With SevenNet-l3i5 (machine-learned potential), we obtain for tricobalt nitride (P6$_{3}$22, #182) a unit-cell volume (8 atoms) of 79.08 Å³.